First-principles data

Crystal  Space group  Method  Remark  Result
Mg2GeSe4  Pnma  DFT (r2SCAN)  -  total spin moment 0.00 μB/formula unit
CuFeTeO6  P4_2nm, tetragonal  r2SCAN+U  -  total spin moment 3.00 μB/formula unit
CsFeTiO4  F-43m, cubic  DFT (r2SCAN)  -  total magnetic moment 0.00 μB per formula unit
CaAuTl  Pnma, orthorhombic  DFT (r2SCAN)  -  total spin moment 0.00 μB/formula unit
Y3Pd2Au3  P4/mmm, tetragonal  DFT (r2SCAN)  -  magnetic moment per formula unit 0.00 μB
YAg3PdO4  P-1  DFT (r2SCAN)  -  total spin moment 0.00 μB/formula unit
zirconium tetrachloride (ZrCl4)  Imma, orthorhombic  r2SCAN+D4  -  net magnetic moment 0.00 μB per formula unit
In3GeO6  Cmc2_1, orthorhombic  DFT (r2SCAN)  -  magnetic moment 0.00 μB/formula unit
Ba15Sc16Ir4O45  P1  DFT (r2SCAN)  -  total spin moment 0.00 μB/formula unit
Cr3NaN  P-4m2, tetragonal  DFT-PBEsol  -  total magnetic moment per formula unit 0.00 μB
strontium metaborate (SrB2O4)  Pbcn, orthorhombic  r2SCAN+rVV10  -  total magnetic moment per formula unit 0.00 μB
manganese monoboride (MnB)  I4_1/amd, tetragonal  r2SCAN+rVV10  -  magnetic moment per formula unit 2.17 μB
NiAs-type CrTe  P63/mmc  DFT (r2SCAN)  -  total spin moment per formula unit 4.0 μB
CdV2Se4  Fd-3m, cubic  DFT-PBEsol  another spin order may be lower  total magnetization 3.99 μB per formula unit
Mn2Fe4CoPd5  Pmm2  DFT (r2SCAN)  not the ground state  total spin moment 24.18 μB per formula unit
zirconium nitride iodide (ZrNI)  Amm2, orthorhombic  r2SCAN+rVV10  -  total magnetic moment per formula unit 0.00 μB
K3Y3AgMg3CdAlSe5S7  P1  r2SCAN+rVV10  -  total magnetic moment per formula unit 0.00 μB
rhombohedral Bi2Se3  R-3m  r2SCAN+rVV10  -  total magnetization 0.00 μB per formula unit
MnFeTi3O8  Cm, monoclinic  hybrid DFT (HSE06)  not the ground state  magnetic moment per formula unit 9.00 μB
ThAsSe  P4/nmm, tetragonal  r2SCAN+rVV10  -  total magnetic moment 0.00 μB/formula unit
Re2Pt  Pnma, orthorhombic  DFT (r2SCAN)  -  net moment 0.00 μB/formula unit
WZ aluminum arsenide  -  HSE06+D3  -  magnetic moment per formula unit 0.00 μB
TiPd3Al2  P4/mmm, tetragonal  DFT (r2SCAN)  -  total spin moment 0.00 μB/formula unit
palladium(II) oxychloride (Pd2OCl2)  I4_1/amd, tetragonal  DFT (r2SCAN)  -  net magnetic moment 0.00 μB/formula unit
Sb5Te4  P-3m1, trigonal  r2SCAN+rVV10  -  total spin moment 0.00 μB per formula unit
Ac4TeSeS4  P2_1/m, monoclinic  r2SCAN+rVV10  -  total magnetic moment per formula unit 0.00 μB
Ta2Pt3S8  Pbam, orthorhombic  DFT (r2SCAN)  -  magnetic moment 0.00 μB per formula unit
Nb4SiB  P4/mcc, tetragonal  DFT (r2SCAN)  -  magnetic moment 0.00 μB per formula unit
BaReOs3Si4  P1  DFT (r2SCAN)  -  total spin moment 0.00 μB/formula unit
Sr3PbSeS3  Pm-3m, cubic  r2SCAN+rVV10  -  net moment 0.00 μB/formula unit
YMoB4  Cmmm  DFT (r2SCAN)  -  total magnetic moment 0.00 μB/formula unit
FeNi  R-3m, rhombohedral  PW91  -  total magnetic moment 3.32 μB/formula unit